DFT results

DFT-r2SCAN run on Ca3LaPt8 (R3m) (remark: metallic, and in good metals electrons carry most of the heat) finished: K/G = 2.40, longitudinal acoustic velocity = 4.18 km s⁻¹, transverse sound velocity = 2.16 km s⁻¹, mean sound velocity v_m = 2.42 km s⁻¹, characteristic Debye temperature Θ = 270 K, minimum lattice thermal conductivity = 0.66 W/mK